Calculated properties

Within r2SCAN+rVV10, C10H9NO6Zn [P-1] is found to have a mean Bader basin volume (N) of 13.3 Å³, a mean Bader basin volume (H) of 4.9 Å³, a mean Bader basin volume (Zn) of 10.8 Å³, a mean Bader basin volume (C) of 8.6 Å³ and a mean Bader basin volume (O) of 16.4 Å³.
Within r2SCAN+rVV10, Ba4RhI5 [C2/m] is found to have a mean Bader basin volume (Ba) of 29.3 Å³, a mean Bader basin volume (Rh) of 42.1 Å³ and a mean Bader basin volume (I) of 56.8 Å³.
Within r2SCAN, KCaCuF6 [Imma] is found to have a mean Bader basin volume (K) of 20.7 Å³, a mean Bader basin volume (Ca) of 11.7 Å³, a mean Bader basin volume (Cu) of 6.9 Å³ and a mean Bader basin volume (F) of 15.0 Å³.
LiSc2Br6 [C2/c] was studied in r2SCAN+rVV10, where its mean Bader basin volume (Li) equals 3.9 Å³, its mean Bader basin volume (Sc) equals 11.3 Å³ and its mean Bader basin volume (Br) equals 36.0 Å³.
Within r2SCAN, Ba7H12I2 [P-6] is found to have a mean Bader basin volume (Ba) of 27.6 Å³, a mean Bader basin volume (H) of 13.8 Å³ and a mean Bader basin volume (I) of 44.0 Å³.
Within r2SCAN, HfVB3 [Cmcm] is found to have a mean Bader basin volume (Hf) of 10.8 Å³, a mean Bader basin volume (V) of 9.7 Å³ and a mean Bader basin volume (B) of 9.2 Å³.
Within r2SCAN+U, SrTi3(BO3)4 [C2] is found to have a mean Bader basin volume (Sr) of 15.9 Å³, a mean Bader basin volume (Ti) of 7.8 Å³, a mean Bader basin volume (B) of 1.5 Å³ and a mean Bader basin volume (O) of 13.7 Å³.
Within r2SCAN+rVV10, C26H22Bi2Br6S4 [P-1] is found to have a mean Bader basin volume (C) of 11.0 Å³, a mean Bader basin volume (Bi) of 22.0 Å³, a mean Bader basin volume (H) of 6.7 Å³, a mean Bader basin volume (S) of 21.9 Å³ and a mean Bader basin volume (Br) of 39.2 Å³.
Within r2SCAN+U+rVV10, Mn3GeCl8 [R-3m] is found to have a mean Bader basin volume (Mn) of 11.4 Å³, a mean Bader basin volume (Ge) of 15.9 Å³ and a mean Bader basin volume (Cl) of 28.9 Å³.
Within r2SCAN, Y2Fe5C4 [Fmmm] is found to have a mean Bader basin volume (Y) of 13.7 Å³, a mean Bader basin volume (Fe) of 10.3 Å³ and a mean Bader basin volume (C) of 10.5 Å³.
Within r2SCAN+rVV10, Sr2CaPt [Cmcm] is found to have a mean Bader basin volume (Sr) of 27.3 Å³, a mean Bader basin volume (Ca) of 33.3 Å³ and a mean Bader basin volume (Pt) of 52.7 Å³.
Mg3TaPt4 [P4/mmm] was studied in r2SCAN, where its mean Bader basin volume (Mg) equals 5.2 Å³, its mean Bader basin volume (Ta) equals 13.2 Å³ and its mean Bader basin volume (Pt) equals 24.2 Å³.
Within r2SCAN+rVV10, C8H10CdCl2N4 [Pc] is found to have a mean Bader basin volume (Cd) of 18.5 Å³, a mean Bader basin volume (C) of 9.4 Å³, a mean Bader basin volume (N) of 12.7 Å³, a mean Bader basin volume (H) of 6.3 Å³ and a mean Bader basin volume (Cl) of 35.0 Å³.
Within r2SCAN, CsClO4 (caesium perchlorate) [Pnma] is found to have a mean Bader basin volume (Cs) of 36.1 Å³, a mean Bader basin volume (Cl) of 5.5 Å³ and a mean Bader basin volume (O) of 17.9 Å³.
Within r2SCAN+rVV10, Rb2MgSiS4 [Fddd] is found to have a mean Bader basin volume (Rb) of 30.4 Å³, a mean Bader basin volume (Mg) of 5.9 Å³, a mean Bader basin volume (Si) of 5.7 Å³ and a mean Bader basin volume (S) of 38.4 Å³.
Within r2SCAN+rVV10, Sn4SbTe3 [I4/mmm] is found to have a mean Bader basin volume (Sn) of 25.6 Å³, a mean Bader basin volume (Sb) of 34.0 Å³ and a mean Bader basin volume (Te) of 36.2 Å³.